Y3RuSn2 [#62]
functional: r2SCAN
states at Fermi level with spin-orbit coupling: 0.64 per eV per atom